1. Al₂InSc₃N₆ (space group Amm2), uniaxially strained by +1.2% along [010]: DFT-HSE06 largest N–ligand distance in the first coordination shell 2.344 angstrom, average lateral strain -0.301 %
2. Si2CN4 (space group Aea2), -2.4% uniaxial strain along [100]: DFT-HSE06 largest N–ligand distance in the first coordination shell 1.721 angstrom, average lateral strain 0.346 %